First-principles data

FeB-type YNi [Pnma], (100) surface, ending in Y over Ni by r2SCAN => outward relaxation of surface Y atoms relative to the slab center -0.16 Å
MgCu2-type BaPd2 (1 1 0) surface, half a plane of Pd termination above BaPd by r2SCAN => outward relaxation of surface Pd atoms relative to the slab center -0.23 Å
BaBeF4 [Pnma], (001) surface, ending in F over F and Ba by r2SCAN => outward relaxation of surface F atoms relative to the slab center -0.11 Å
Ti3RuO8 (0 0 1) surface [Immm, No. 71], 2 O termination above Ti3RuO4 by r2SCAN => outward relaxation of surface O atoms relative to the slab center 0.02 Å
cubic antiperovskite Ca3PbO (1 1 0) surface, half a plane of Ca termination above CaPbO by r2SCAN => outward relaxation of surface Ca atoms relative to the slab center -0.38 Å
bridgmanite (magnesium metasilicate), (1 2 0) facet, O termination above O and MgO by r2SCAN => outward relaxation of surface O atoms relative to the slab center 0.34 Å
rock-salt neodymium monobismuthide (1 1 0) surface, NdBi termination above NdBi by r2SCAN+rVV10 => outward relaxation of surface Nd atoms relative to the slab center -0.21 Å, outward relaxation of surface Bi atoms relative to the slab center 0.17 Å
HgGeSe (0 1 0) surface [Pmn2_1, No. 31], Hg termination above Ge by r2SCAN+rVV10 => outward relaxation of surface Hg atoms relative to the slab center -0.07 Å
Na4CdP2 (10-11) surface [R-3m, No. 166], Na termination above Na and P by r2SCAN+rVV10 => outward relaxation of surface Na atoms relative to the slab center -0.02 Å
ordered Mg0.75Zn0.25O (01-12) surface [R-3m, No. 166], half a plane of O termination above half a plane of Mg, half a plane of O and MgZn by r2SCAN => outward relaxation of surface O atoms relative to the slab center -0.32 Å
wurtzite-stannite Ag2HgSnSe4 (0 1 0) surface, 2 Se termination above 2 Ag by r2SCAN+rVV10 => outward relaxation of surface Se atoms relative to the slab center 0.13 Å
RbInS2 (1 1 1) surface [C2/c, No. 15], In termination above 2 Rb by r2SCAN+rVV10 => outward relaxation of surface In atoms relative to the slab center -0.50 Å
WFe2 Laves phase (10-10) surface, W2Fe termination above 2 Fe by r2SCAN => outward relaxation of surface W atoms relative to the slab center -0.32 Å, outward relaxation of surface Fe atoms relative to the slab center 0.16 Å
chalcopyrite copper aluminium diselenide (1 1 0) surface [I-42d, No. 122], CuAlSe2 termination above CuAlSe2 by r2SCAN => outward relaxation of surface Cu atoms relative to the slab center -0.58 Å, outward relaxation of surface Al atoms relative to the slab center -0.67 Å
Y2PdGa (1 0 0) surface [P2_1/m, No. 11], Pd termination above Y by r2SCAN => outward relaxation of surface Pd atoms relative to the slab center -0.36 Å
Sc2S3 [Fddd], (010) surface, ending in Sc2S3 over Sc2S3 by r2SCAN => outward relaxation of surface Sc atoms relative to the slab center -0.14 Å
LiRhIn2 (1 1 1) surface [Fm-3m, No. 225], half a plane of Li termination above In by r2SCAN => outward relaxation of surface Li atoms relative to the slab center -0.01 Å
potassium hexabromoselenate(IV) [P4/mnc, No. 128], (1 0 1) facet, Br termination above KBr by r2SCAN+rVV10 => outward relaxation of surface Br atoms relative to the slab center -0.06 Å
LaOs4B4 (1 0 0) surface [P4_2/n, No. 86], B termination above B and Os by r2SCAN => outward relaxation of surface B atoms relative to the slab center -0.35 Å
MoPt2 [Immm], (011) surface, ending in Pt over Mo by r2SCAN => outward relaxation of surface Pt atoms relative to the slab center -0.06 Å
GdTa3O9 [P21/m], (10-1) surface, ending in Gd over 2 O by r2SCAN => outward relaxation of surface Gd atoms relative to the slab center -0.22 Å
Rb8Fe2O7 (1 0 0) surface [P2_1/c, No. 14], O termination above Rb by r2SCAN+U => outward relaxation of surface O atoms relative to the slab center -0.21 Å
double perovskite Ca2FeReO6 (1 0 -1) surface, half a plane of O termination above half a plane of O, O, Ca2FeRe, O, 2 O, 2 O and O by r2SCAN => outward relaxation of surface O atoms relative to the slab center -0.07 Å
Cu2HgSnSe4 [Pmn21], (010) surface, ending in 2 Se over 2 Cu by r2SCAN+rVV10 => outward relaxation of surface Se atoms relative to the slab center 0.06 Å